With r2SCAN+U, we obtain for LuWO4 in I41/a, #88 a Curie–Weiss θ of -5.4 K.
With r2SCAN+U, we obtain for MgCoF6 in P-31c a Curie–Weiss θ of -13 K.
With r2SCAN+U, we obtain for Ca2VWO6 in I4/m a Curie–Weiss θ of 18 K.
Calculations on RbCoFeF6 in P-1 with r2SCAN+U yield a Curie–Weiss θ of -226 K.
Calculations on FeC4O4·2H2O in R-3, #148 with r2SCAN+U+rVV10 yield a Curie–Weiss θ of -4.0 K.
Calculations on Sc12Co5Sn in Immm, #71 with r2SCAN meta-GGA yield a Curie–Weiss θ of 172 K.
Calculations on VRu3Si2 in P4/mmm, #123 with r2SCAN meta-GGA yield a Curie–Weiss θ of 585 K.
Calculations on Ca2MgIrO6 in C2/m, #12 with r2SCAN meta-GGA yield a Curie–Weiss θ of -323 K.
With r2SCAN+U+rVV10, we obtain for C12H24Ca2CoN6O24 in P-1, #2 a Curie–Weiss θ of -0.10 K.
With r2SCAN meta-GGA, we obtain for Ti3Mn in P4/mmm, #123 (remark: The state that began with all its spins parallel has lost its moments, and lies 32 meV per spin above this order in r2SCAN, which is far less than parallel spins do in the model. So its spins don't follow the model, and none of these values can be relied on) a Curie–Weiss θ of -259 K.
Calculations on Ba3Bi2RuO9 in P-1, #2 with r2SCAN meta-GGA yield a Curie–Weiss θ of -69 K.
Calculations on MnZn6 in Fm-3m with r2SCAN meta-GGA yield a Curie–Weiss θ of -907 K.
Calculations on LaCo2Ga2 in P4/nmm, #129 with r2SCAN meta-GGA yield a Curie–Weiss θ of -346 K.
With r2SCAN meta-GGA, we obtain for SrYMnSe4 in P21/m, #11 a Curie–Weiss θ of -303 K.
With r2SCAN+U+rVV10, we obtain for NiPNO5 in Pmn21, #31 a Curie–Weiss θ of -7.0 K.
Calculations on NbRu4Sn3 in I4/mmm, #139 with r2SCAN meta-GGA yield a Curie–Weiss θ of 78 K.